{"formula": "LaCu", "sg": "#63", "xc": "r2SCAN", "volume of the conventional unit cell (8 atoms) [Å³]": 198.5, "volume per atom [Å³]": 24.81}
{"formula": "Cu₂SnTeS₂", "sg": "#36", "xc": "r2SCAN", "volume of the conventional unit cell (24 atoms) [Å³]": 541.4}
{"formula": "Ta3Ge2Si4", "sg": "C2", "xc": "MACE-MPA-0 (machine-learned potential)", "volume of the conventional unit cell [Å³]": 269.3, "number of atoms in the cell": 18}
{"formula": "Sr₂AgZn", "sg": "#38", "xc": "r2SCAN", "volume of the conventional unit cell (8 atoms) [Å³]": 252.9}